- Cd5 S1 Se4 (C2/m): DFT-r2SCAN unit cell volume 450.3 Å³, number of formula units Z 2, volume per atom 22.51 Å³
- As1 Sn2 Te1 (R-3m): DFT-PBEsol cell volume V (hexagonal axes, 12 atoms) 321.7 Å³
- Ba1 Ge2 P2 (C2/m): r2SCAN+rVV10 unit cell volume (10 atoms) 232.5 Å³, volume per atom 23.25 Å³
- ZnAl2O4 spinel (Fd-3m): rigid-ion Morse (force field) volume of the unit cell (56 atoms) 522.1 Å³
- Cd1 Pb1 Se1 Te1 (P3m1): rVV10 unit cell volume 279.4 Å³, number of formula units Z 2, volume per atom 34.92 Å³
- Fe5 Li1 S8 (P-42m): DFT-r2SCAN unit cell volume 292.3 Å³, number of formula units Z 1, volume per atom 20.88 Å³
- Si2 Y3 Zn3 (Cmcm): DFT-r2SCAN cell volume V (32 atoms) 666.9 Å³
- Cs2Nb2I3Br3 (Amm2): DFT (LDA) cell volume 646.9 Å³, number of atoms in the cell 20, volume per atom 32.34 Å³